Simulation summary

crystal & symmetry & functional & result \\
\hline
barium zirconium vanadium oxide Ba$_3$Zr$_2$VO$_9$ & C2/m & r2SCAN+U & r.m.s. amplitude of vibration of barium parallel to the a axis at 298 K 0.077 Å; u$_{rms}$(Ba) along b at 298 K 0.076 Å; square root of the c-axis mean-square displacement (MSD) of Ba at 298 K 0.077 Å; r.m.s. amplitude of vibration of zirconium parallel to the a axis at 298 K 0.057 Å; u$_{rms}$(Zr) along b at 298 K 0.055 Å; square root of the c-axis mean-square displacement (MSD) of Zr at 298 K 0.055 Å \\
stannic oxide & Pbcn & r2SCAN & r.m.s. amplitude of vibration of tin parallel to the a axis at 298 K 0.057 Å; u$_{rms}$(Sn) along b at 298 K 0.054 Å; square root of the c-axis mean-square displacement (MSD) of Sn at 298 K 0.051 Å; r.m.s. amplitude of vibration of oxygen parallel to the a axis at 298 K 0.077 Å; u$_{rms}$(O) along b at 298 K 0.073 Å; square root of the c-axis mean-square displacement (MSD) of O at 298 K 0.067 Å \\